DFT-r2SCAN run on HfFe6P4 in P-6m2 finished: Hf 5d PDOS at EF (states/eV/Hf atom) = 0.12, Fe 3d PDOS at EF (states/eV/Fe atom) = 0.27, P 3p PDOS at EF (states/eV/P atom) = 0.035
r2SCAN+rVV10 run on Ga2Nb3S6 in R32, no. 155 finished: Ga 4s PDOS at EF (states/eV/Ga atom) = 0.030, Ga 4p PDOS at EF (states/eV/Ga atom) = 0.046, Nb 4d PDOS at EF (states/eV/Nb atom) = 0.71, S 3p PDOS at EF (states/eV/S atom) = 0.072
DFT-r2SCAN run on NdCoAl4 in Pmma, no. 51 finished: Nd 5d PDOS at EF (states/eV/Nd atom) = 0.53, Co 3d PDOS at EF (states/eV/Co atom) = 0.43, Al 3p PDOS at EF (states/eV/Al atom) = 0.099
r2SCAN+rVV10 run on BaZr3Se6 in P2_1/m, no. 11 finished: Ba 5d PDOS at EF (states/eV/Ba atom) = 0.10, Zr 4d PDOS at EF (states/eV/Zr atom) = 0.77, Se 4p PDOS at EF (states/eV/Se atom) = 0.063
DFT-r2SCAN run on Ti4Co2Zn5 in P2/m, no. 10 finished: Ti 3d PDOS at EF (states/eV/Ti atom) = 0.99, Co 3d PDOS at EF (states/eV/Co atom) = 0.37, Zn 3d PDOS at EF (states/eV/Zn atom) = 0.014
DFT-r2SCAN run on PrNi2Sb2 in P4/nmm, no. 129 finished: Pr 5d PDOS at EF (states/eV/Pr atom) = 0.44, Ni 3d PDOS at EF (states/eV/Ni atom) = 0.47, Sb 5s PDOS at EF (states/eV/Sb atom) = 0.033, Sb 5p PDOS at EF (states/eV/Sb atom) = 0.25
DFT-r2SCAN run on EuCu6P2 in P4/mmm, no. 123 finished: Eu 5d PDOS at EF (states/eV/Eu atom) = 0.29, Eu 4f PDOS at EF (states/eV/Eu atom) = 0.78, Cu 3d PDOS at EF (states/eV/Cu atom) = 0.11, P 3p PDOS at EF (states/eV/P atom) = 0.34
DFT-r2SCAN run on Zr5Ag in P4/mmm, no. 123 finished: Zr 4d PDOS at EF (states/eV/Zr atom) = 1.06, Ag 4d PDOS at EF (states/eV/Ag atom) = 0.041